Calculated properties

[OFR2] intermetallic Ir3Co (I4/mmm): electronic density of states near the Fermi level (within about 0.2 eV) = 1.118 states/eV per atom, mean Fermi speed = 4.349 10⁵ m/s, spin polarization near E_F = 1.95 %, largest single-site spin moment (m_max) = 1.382 μ_B
[MVS] CoTeBr (Pmmn) (remark: doubtful): electronic density of states near the Fermi level (within about 0.2 eV) = 0.398 states/eV per atom, spin polarization near E_F = -24.53 %
[optB88-vdW] intermetallic MgTi2Ir (Fm-3m), fixed MgSc2Ir cell: electronic density of states near the Fermi level (within about 0.2 eV) = 1.428 states/eV per atom, mean Fermi speed = 1.763 10⁵ m/s
[vdW-DF2] intermetallic Rh3CoGa2 (P-3m1): electronic density of states near the Fermi level (within about 0.2 eV) = 0.898 states/eV per atom, spin polarization near E_F = -67.56 %, largest single-site spin moment (m_max) = 1.788 μ_B
[HSE] ordered Hf0.2Zr0.8 (Immm), (010) in-plane biaxial strain of -1%: electronic density of states near the Fermi level (within about 0.2 eV) = 0.596 states/eV per atom, energy relative to the unstrained structure = 3.217 meV per atom, avg. in-plane stress (+ = tension) = -2.226 GPa
[HSE] TaMo6 (R-3m): electronic density of states near the Fermi level (within about 0.2 eV) = 0.447 states/eV per atom, energy per atom referenced to the I4/mmm structure = 17.91 meV per atom
[GGA-PBEsol] intermetallic Ni4AuIn (C2/m), at 7.5 GPa: electronic density of states near the Fermi level (within about 0.2 eV) = 1.138 states/eV per atom
[WC] iron gold antimonide (FeAuSb4) (P2/m), (110) slab, thickness t = 12.5 Å: electronic density of states near the Fermi level (within about 0.2 eV) = 0.412 states/eV per atom